Computed values

We ran r2SCAN on Al11PdSr [C2/m] and found that its volume per atom is 17.6 Å³/atom.

We ran HSE06 on AgY2LiSe4 [P2/m] and found that its calculated lowest direct bandgap is 2.64 eV and its calculated fundamental gap including spin–orbit effects is 2.33 eV.

When TaAg6F12 [R-3] is calculated with r2SCAN, the ρλ along the worst axis is 444 ×10⁻¹⁶ Ω m² and the spin polarisation of the current is -97 %.

When Ba2Rh5Ge4 [Fmmm] is calculated with r2SCAN, the C11 is 206 GPa, the C12 is 55.3 GPa, the C13 is 94.7 GPa, the C22 is 130 GPa, the C23 is 85.9 GPa and the C33 is 178 GPa.

When AlSiS3 [P-31m] is calculated with r2SCAN+rVV10, the effective mass of electrons is 0.44 m₀.

When a (13-3)-oriented Zn3SeS2 surface [Cc] (top layer Zn3SeS2, then Zn3SeS2, from the bulk band edges) is calculated with r2SCAN, the surface IP is 6.17 eV.

We ran SevenNet-0 (machine-learned potential) on InAg2LaO2Se2 [P4mm] and found that its volume per atom is 19.5 Å³/atom.

We ran r2SCAN+SOC on Zn3Co4V [I4/mmm] and found that its orbital magnetic moment of cobalt with spins along [1 −1 0] is 0.061 μB and its Co orbital moment for magnetization along the c axis is 0.050 μB.

We ran r2SCAN on Cu2GdLaO2S2 [P4mm] and found that its abs(CQ) for Gd is 453 MHz, its max. NQR freq. (Gd) is 227 MHz, its EFG tensor eigenvalue Vzz for Cu is -0.93 ×10²¹ V/m², its EFG asymmetry (Cu) is 0.04, its abs(CQ) for Cu is 4.93 MHz and its max. NQR freq. (Cu) is 2.47 MHz.

When the (01-15) surface of Ba2Mg(BO3)2 [R-3m] (ending in O over 2 O) is calculated with r2SCAN, the outward shift δz of outer O atoms with respect to mid-slab is -0.03 Å.

We ran r2SCAN on ordered Sc0.2Al0.4Ga0.4N [C2] and found that its volume per atom is 11.6 Å³/atom.

When TaRuNiCu [Pmmm] (-2.4% biaxial strain in the (001) plane) is calculated with PBEsol, the lowest optical-branch frequency at the BZ center (negative for an imaginary mode) is 140.9 cm⁻¹.

When Zn9Cu2Ba [I4_1/amd] is calculated with r2SCAN, the 400–700 nm absorption cross section per volume of a sphere in water in the small-particle limit is 12 μm²/μm³ and the 700–1350 nm absorption cross section per volume of a sphere in water in the small-particle limit is 3.7 μm²/μm³.

When AlNbO4 [F-43m] is calculated with r2SCAN, the convex hull distance ΔE_hull is 116 meV per atom, the cohesion energy is 6.54 eV atom⁻¹ and the crystal density is 2.16 g/cm3.

When CdZnAgTi [P4mm] is calculated with PBEsol, the ΔHf is -0.11 eV atom⁻¹.

When Ba2ZnZrTe5 [Cmc21] is calculated with r2SCAN+rVV10, the EFG tensor eigenvalue Vzz for Zn is 5.68 ×10²¹ V/m², the EFG asymmetry (Zn) is 0.43, the abs(CQ) for Zn is 16.7 MHz, the max. NQR freq. (Zn) is 4.86 MHz, the EFG tensor eigenvalue Vzz for Zr is -5.23 ×10²¹ V/m² and the EFG asymmetry (Zr) is 0.05.